## Zn₂In₂O₅ (R3m, no. 160)
MACE-MPA-0 (machine-learned potential) results
mean atomic volume: 13.5 Å3/atom

## Ca3PtSi3 (C2/m)
DFT-r2SCAN results
C44: 50.1 GPa
C55: 40.1 GPa
C66: 43.2 GPa
C15: -9.5 GPa
C25: 0.5 GPa
C35: 2.6 GPa

## BaHgZnF6 (P312)
DFT-r2SCAN results
formation energy from the elements: -2.75 eV atom⁻¹

## LaMg₉Rh₂ (I4₁/amd, no. 141)
DFT-r2SCAN results
mean atoms-in-molecules (AIM) charge on La: 1.22 e
mean atoms-in-molecules (AIM) charge on Mg: 1.03 e
mean atoms-in-molecules (AIM) charge on Rh: -5.24 e

## Cu₂Ti (Cmcm, no. 63)
DFT-PBEsol results
mean atomic volume: 12.8 Å3/atom

## LaP₂ (Cc, no. 9), positive charge carriers (holes)
HSE06 with spin–orbit coupling results
S at carrier concentration 1e+18 cm⁻³ and T = 900 K: 436 uV/K
S at carrier concentration 1e+19 cm⁻³ and T = 900 K: 465 uV/K
S at carrier concentration 1e+20 cm⁻³ and T = 900 K: 276 uV/K
S at carrier concentration 1e+21 cm⁻³ and T = 900 K: 117 uV/K

## SrAu₁₁Ga (C2/m, no. 12)
DFT-r2SCAN results
formation energy from the elements: -0.25 eV atom⁻¹

## Ga₄Te₃ (Pnnm, no. 58)
r2SCAN+rVV10 results
hole effective mass along the b axis: 0.11 mₑ
hole eff. mass (c direction): 0.27 mₑ
effective hole mass parallel to a: 1.2 mₑ

## V₂Al (Cmcm, no. 63), under 3 GPa pressure
DFT-HSE06 results
min. optical phonon freq. at Γ (imag. as negative): -106.8 cm-1

## Rh₇Zn (Fm3̄m, no. 225)
DFT-HSE06 results
polycrystalline P-wave velocity: 6.122 km s⁻¹
shear sound speed (polycrystalline): 3.407 km s⁻¹
elastic Debye temperature θ_D: 474.6 K

## angelellite (Fe₄O₃(AsO₄)₂)
GW (G₀W₀@r2SCAN) results
theoretical band gap: 2.60 eV

## TlBeBr₃ (C2/m, no. 12)
r2SCAN+rVV10 results
hole effective mass along the b axis: 1.3 mₑ
effective mass of holes at 20° to the bc-plane normal: 2.2 mₑ
m* of holes at 20° from the c-axis: 5.2 mₑ

## Fe₅Co₂ (C2/m, no. 12)
DFT-r2SCAN results
bulk modulus B: 193 GPa

## SrLaPSe (R3m, no. 160)
DFT-HSE06 results
optical dielectric constant: 7.07
refraction index: 2.66
optical anisotropy Δn: 0.165
normal-incidence reflectivity from ε_∞: 0.206
electronic polarizability: 18.7 Å³ per formula unit

## Ta₅Co₈ (R3̄m, no. 166)
DFT-r2SCAN results
theoretical band gap: 0.00 eV

## La₃CoSi₂ (Pnma, no. 62)
r2SCAN+DMFT at 600 K with a fixed double counting results
DMFT magnetic-ion character of the band-edge states (lesser of the two edge values, 0 if there is no gap or a broad band defines it): 0.00 %

## LaHBrI (R3m), at 1.5 GPa
SevenNet-l3i5+D3(BJ) (machine-learned potential) results
mean atomic volume: 25.8 Å3/atom

## In2CdF4 (I4/mmm), +3.6% biaxial strain in the (001) plane, other dimensions held
rVV10 results
min. optical phonon freq. at Γ (imag. as negative): 40.88 cm-1

## KRbNaBiF₆ (F4̄3m, no. 216)
PBEsol+D3(BJ)-ATM results
formation energy from the elements: -2.66 eV atom⁻¹

## YHf₂Cu₆ (P6/mmm, no. 191)
DFT-r2SCAN results
imaginary dielectric function ε_2 (interband only) at 0.5 eV: 91
imaginary dielectric function ε_2 (interband only) at 0.75 eV: 62
imaginary dielectric function ε_2 (interband only) at 1 eV: 42
imaginary dielectric function ε_2 (interband only) at 1.25 eV: 39
imaginary dielectric function ε_2 (interband only) at 1.5 eV: 24
imaginary dielectric function ε_2 (interband only) at 2 eV: 18

## CeNbO₄Cl (C2/m, no. 12)
DFT-r2SCAN results
electron DOS effective mass: 22 mₑ
effective density of states in the conduction band at 300 K: 2.6e+21 cm⁻³
energy distance from the lowest conduction band to the next: 0.00 eV
effective mass (holes): 2.2 mₑ
valence-band density-of-states effective mass: 8.7 mₑ
N_v at 300 K: 6.4e+20 cm⁻³

## TiRuAl₂ (F4̄3m, no. 216)
DFT-r2SCAN results
C11: 203 GPa
C12: 160 GPa
C44: 125 GPa

## BaSeBr (Immm, no. 71), [010] axis strained uniaxially by -4.5%
DFT (LDA) results
mean atomic volume: 33.4 Å3/atom

## Ca₂InN (Cmcm, no. 63)
HSE06 with spin–orbit coupling results
Seebeck coefficient at zero doping and 600 K with 1/τ(E) ∝ DOS(E): -15 uV/K
Seebeck coefficient at zero doping and 900 K with 1/τ(E) ∝ DOS(E): -24 uV/K

## Y₅Ta₂O₁₂ (C2/m, no. 12)
DFT-r2SCAN results
ρ_calc: 6.51 g/cc
energy relative to competing phases: 37 meV per atom
atomization energy per atom: 7.35 eV atom⁻¹
total density of states (TDOS) at E_F: 0.06 per eV per atom

## AgZnAuSiTe₄ (I4̄, no. 82), temperature: 300, bands: hse06, carriers: electrons, doping: 19
strained cells' levels (r2SCAN, without spin-orbit coupling) results
deformation potential constant E_1 for electrons: 7.2 eV

## Er5Pt4 (Pnma)
DFT-r2SCAN results
remark: 4f levels left out
theoretical E_g^SOC: 0.00 eV

## Mg3Hg2Te5 (R3m)
DFT-r2SCAN results
remark: without LO-TO splitting
highest-frequency Γ mode without LO–TO splitting: 271 cm-1

## γ′-Ni₃Al
rev-vdW-DF2 results
longitudinal velocity of sound: 6.39 km s⁻¹
transverse sound velocity v_t: 3.44 km s⁻¹
Θ_D: 503 K
experiment: Debye temperature 438 K (single crystal, from elastic constants, from elastic moduli, Leibfried method)

## I-42d CdGeAs2(100) on F-43m CdS(100), fit 2
DFT-HSE06 results
remark: not checked against measurements
barrier height for holes going from CdGeAs₂ to CdS: 1.18 eV
barrier height for electrons going from CdS to CdGeAs₂: -0.47 eV

## C₈H₁₀O₅ (P2₁, no. 4)
r2SCAN+rVV10 results
theoretical minimum vertical gap between the valence and conduction bands: 3.93 eV

## Hf₃TiIn₂C₂ (P3m1, no. 156)
DFT-r2SCAN results
formation energy from the elements: -0.80 eV atom⁻¹